Task: estimate the HSE06 result for Pb₂CdS₃ (space group I4/mmm).
Answer: calculated band gap Eg 0.9 eV

Q: What does rev-vdW-DF2 give for ZrNbSn2Te8 (space group Pm)?
A: The calculated band gap Eg is 0.0 eV.

Task: estimate the HSE06 result for Ga₄SbAs₃ (space group Cm) (+3% [001] uniaxial strain, lateral dimensions fixed).
Answer: calculated band gap Eg 0.3 eV
In experiments on GaAs0.75Sb0.25 (alloy, F-43m), the band gap is 1.08 eV (film, 300 K, photoemission).

Q: What does PBEsol+SOC give for ErLi₂Au₃ (space group P4/mmm) (remark: not the ground state)?
A: The calculated band gap Eg is 0.0 eV.